Computed values

AlBaO6Ru in P312, no. 149 by DFT-r2SCAN => Curie Weiss temperature -31 K
TiWNbC3 in P3m1 by DFT-HSE06 => density of states within about 0.2 eV of the Fermi level 0.260 states/eV per atom
BaGa4Pt2Rh in R-3m, no. 166, Pd-on-Rh substitution (Pd_Rh), substitution level 1/4 by r2SCAN+SOC => substitution energy 0.14 eV
GaPSiSr2 in P2_1/m, no. 11, Cr-on-Ga substitution (Cr_Ga), growth conditions giving the lowest defect formation energy by r2SCAN+rVV10 with HSE06 band edges => formation energy with Fermi level at valence band top (charge +2) 1.95 eV, formation energy with Fermi level at valence band top (charge +1) 1.50 eV, formation energy with Fermi level at valence band top (charge 0) 1.28 eV, formation energy with Fermi level at valence band top (charge -1) 1.69 eV
CaSb4Sr in Pm, no. 6 by r2SCAN+rVV10 => volume 30.3 Å³ per atom
Hf2V5Ni3 in P-3m1 by DFT-r2SCAN => magnetic moment 0.00 μB per atom
Cs2KPo4Ta in I-42m, no. 121 by r2SCAN+rVV10 => mean Bader charge (Cs) 0.74 e, mean Bader charge (K) 0.80 e, mean Bader charge (Ta) 1.31 e, mean Bader charge (Po) -0.90 e
AgAuCu2 in P4/mmm, no. 123 by DFT-r2SCAN => unscreened plasma energy of free electrons 8.21 eV, plasmonic quality −ε1/ε2 at 633 nm 2.2, sunlight absorbed by an opaque piece 19 %, daylight through a 10 nm film 46 %, width of hyperbolic range 0.00 eV, mean interband ε2 from 800 to 2500 nm 13